Computed values

At the DFT-HSE06 level, Li2CoGaF8 in Cmmm, orthorhombic shows a highest Co on-site moment magnitude within atom-centered spheres of 3.15 μ_B and a highest F on-site moment magnitude within atom-centered spheres of 0.16 μ_B.
According to DFT-HSE06, K2LiBP2O8 in P2_1/c, monoclinic has a calculated energy gap of 7.35 eV.
At the DFT-r2SCAN level, GdOs2 in P63/mmc (remark: metallic, and in good metals electrons carry most of the heat) shows a Pugh ratio (K/G) of 4.34, a P-wave velocity VP of 4.14 km s⁻¹, a transverse speed of sound of 1.74 km s⁻¹, an average speed of sound of 1.97 km s⁻¹, a Debye characteristic temperature of 223 K and a minimal lattice thermal conductivity (k_min) of 0.62 W m-1 K-1.
At the DFT-r2SCAN level, VAl8 in I4/mmm, tetragonal shows a plasma frequency ωp of 3.67 eV, a √⟨v_F²⟩ of 4.16 ×10⁵ m/s, a resistivity–mean free path product (ρλ) of 16.8 ×10⁻¹⁶ Ω m², a lowest Drude plasma frequency of 3.43 eV, a largest principal value of ωp of 3.78 eV and a ρ0λ along the best axis of 15.7 ×10⁻¹⁶ Ω m².
According to DFT-r2SCAN, CaIrZn3 in P4/nmm, tetragonal has an avg. Bader charge (Ca) of 1.45 e, an avg. Bader charge (Ir) of -1.54 e and an avg. Bader charge (Zn) of 0.03 e.
According to DFT-PBEsol, Sc2SbSe in R-3m, rhombohedral (remark: without LO-TO splitting) has a highest-frequency Γ mode without LO–TO splitting of 244 cm-1.
According to DFT-r2SCAN, PdAu6Zn8 in R-3, rhombohedral has a main component Vzz of the EFG tensor at Pd of 2.38 ×10²¹ V/m², a (Vxx − Vyy)/Vzz at the Pd site of 0.00, a magnitude of the Pd quadrupole coupling constant of 37.9 MHz and a highest ν_NQR(Pd) of 11.4 MHz.
According to r²SCAN+rVV10, K6Bi2O in C2/c, monoclinic has a calculated energy gap of 0.57 eV.